formula; symmetry; theory; remark; result
CaCu2As2; P4/nmm; r²SCAN; -; "elastic constant (C11) 125 GPa; elastic constant (C12) 66.3 GPa; elastic constant (C13) 68.6 GPa; elastic constant (C33) 141 GPa; elastic constant (C44) 43.7 GPa; elastic constant (C66) 28.7 GPa"
Zn2Mg7Ba3; #166; r²SCAN; -; "elastic constant (C11) 41.5 GPa; elastic constant (C12) 12.1 GPa; elastic constant (C13) 26.5 GPa; elastic constant (C33) 30.4 GPa; elastic constant (C44) 16.6 GPa; elastic constant (C14) 1.0 GPa"
Sr4Mg6F19; I23; r²SCAN; -; "elastic constant (C11) 105 GPa; elastic constant (C12) 25.5 GPa; elastic constant (C44) 26.1 GPa"
Pd7Ba2; #166; r²SCAN; -; "elastic constant (C11) 134 GPa; elastic constant (C12) 80.0 GPa; elastic constant (C13) 74.2 GPa; elastic constant (C33) 159 GPa; elastic constant (C44) 39.2 GPa; elastic constant (C14) 3.2 GPa"
V2FeSi; Ama2; r²SCAN; -; "elastic constant (C44) 151 GPa; elastic constant (C55) 118 GPa; elastic constant (C66) 109 GPa"
calcium tellurite; #4; r²SCAN; -; "elastic constant (C44) 22.7 GPa; elastic constant (C55) 18.6 GPa; elastic constant (C66) 16.2 GPa; elastic constant (C15) -4.0 GPa; elastic constant (C25) 5.4 GPa; elastic constant (C35) -9.9 GPa"
Ba8PdPtAg2; P2/m; r²SCAN; -; "elastic constant (C12) 9.8 GPa; elastic constant (C22) 26.6 GPa; elastic constant (C23) 14.5 GPa; elastic constant (C33) 26.0 GPa"
In7Mg12Ba2; #147; r²SCAN; elastically unstable; elastic constant (C15) -5.4 GPa
Ga4AuPtSc2; #38; r²SCAN; -; "elastic constant (C44) 49.2 GPa; elastic constant (C55) 72.1 GPa; elastic constant (C66) 84.9 GPa"
MnZn5; Cmmm; r²SCAN; -; "elastic constant (C44) 50.8 GPa; elastic constant (C55) 52.1 GPa; elastic constant (C66) 50.1 GPa"
Zn2Ag; #12; r²SCAN; -; elastic constant (C46) -6.2 GPa
AgPd9Ta2; #123; r²SCAN; -; "elastic constant (C11) 283 GPa; elastic constant (C12) 156 GPa; elastic constant (C13) 151 GPa; elastic constant (C33) 268 GPa; elastic constant (C44) 98.8 GPa; elastic constant (C66) 112 GPa"
AlGaPd2; #4; r²SCAN; -; "elastic constant (C11) 253 GPa; elastic constant (C12) 112 GPa; elastic constant (C13) 113 GPa; elastic constant (C22) 254 GPa; elastic constant (C23) 114 GPa; elastic constant (C33) 250 GPa"
C22H20F4I2N4O2; P-1; r²SCAN+rVV10; -; "elastic constant (C44) 8.2 GPa; elastic constant (C55) 7.5 GPa; elastic constant (C66) 14.5 GPa; elastic constant (C14) -4.7 GPa; elastic constant (C15) -4.2 GPa; elastic constant (C16) 6.3 GPa"
AuBaGe2; #63; r²SCAN; -; "elastic constant (C11) 145 GPa; elastic constant (C12) 18.6 GPa; elastic constant (C13) 47.4 GPa; elastic constant (C22) 66.9 GPa; elastic constant (C23) 30.3 GPa; elastic constant (C33) 89.5 GPa"
C18H21O6P; #1; r²SCAN+rVV10; -; "elastic constant (C44) 7.2 GPa; elastic constant (C55) 2.9 GPa; elastic constant (C66) 7.5 GPa; elastic constant (C14) 1.6 GPa; elastic constant (C15) -0.4 GPa; elastic constant (C16) -3.2 GPa"
VMnRh6; P4/mmm; r²SCAN; -; "elastic constant (C11) 374 GPa; elastic constant (C12) 185 GPa; elastic constant (C13) 178 GPa; elastic constant (C33) 373 GPa; elastic constant (C44) 171 GPa; elastic constant (C66) 191 GPa"
Ba5Si; C2/m; r²SCAN; -; elastic constant (C46) -2.4 GPa
Al3Co2Y; #191; r²SCAN; -; "elastic constant (C11) 202 GPa; elastic constant (C12) 61.9 GPa; elastic constant (C13) 70.4 GPa; elastic constant (C33) 240 GPa; elastic constant (C44) 78.0 GPa"
Zr3ScN4; #221; r²SCAN; -; "elastic constant (C11) 528 GPa; elastic constant (C12) 117 GPa; elastic constant (C44) 150 GPa"
Cu3MnSe4O12; #2; r²SCAN+U; -; "elastic constant (C44) 48.5 GPa; elastic constant (C55) 52.0 GPa; elastic constant (C66) 27.2 GPa; elastic constant (C14) 0.0 GPa; elastic constant (C15) 4.2 GPa; elastic constant (C16) 3.3 GPa"
Y4B3C4; #2; r²SCAN; -; "elastic constant (C24) 7.7 GPa; elastic constant (C25) -1.9 GPa; elastic constant (C26) 2.1 GPa; elastic constant (C34) -12.1 GPa; elastic constant (C35) 18.3 GPa; elastic constant (C36) -8.7 GPa"
KCO2N3; #14; r²SCAN; -; elastic constant (C46) 1.7 GPa
BaBi6O20P4; #2; r²SCAN; -; "elastic constant (C45) 5.8 GPa; elastic constant (C46) 2.6 GPa; elastic constant (C56) 5.9 GPa"
VCaF5; #15; r²SCAN+U; -; elastic constant (C46) -9.7 GPa
MnSi4P4; P1; r²SCAN; -; "elastic constant (C11) 203 GPa; elastic constant (C12) 50.9 GPa; elastic constant (C13) 81.0 GPa; elastic constant (C22) 233 GPa; elastic constant (C23) 48.1 GPa; elastic constant (C33) 213 GPa"
MnCr2TaO8; Cmmm; r²SCAN+U; -; "elastic constant (C44) 128 GPa; elastic constant (C55) 109 GPa; elastic constant (C66) 43.9 GPa"
barium germanate; #2; r²SCAN; -; "elastic constant (C45) 0.6 GPa; elastic constant (C46) -2.7 GPa; elastic constant (C56) 1.7 GPa"
AgCuBa3; #12; r²SCAN+rVV10; -; "elastic constant (C11) 22.9 GPa; elastic constant (C12) 8.7 GPa; elastic constant (C13) 9.4 GPa; elastic constant (C22) 30.9 GPa; elastic constant (C23) 7.0 GPa; elastic constant (C33) 26.7 GPa"
Sr3TeSe2; Immm; r²SCAN+rVV10; -; "elastic constant (C11) 78.5 GPa; elastic constant (C12) 13.2 GPa; elastic constant (C13) 36.8 GPa; elastic constant (C22) 100 GPa; elastic constant (C23) 13.0 GPa; elastic constant (C33) 78.4 GPa"
ZnIr2Ta; #47; r²SCAN; -; "elastic constant (C44) 127 GPa; elastic constant (C55) 86.2 GPa; elastic constant (C66) 146 GPa"
Y6Pd16Al7; Fm-3m; r²SCAN; -; "elastic constant (C11) 197 GPa; elastic constant (C12) 85.2 GPa; elastic constant (C44) 45.4 GPa"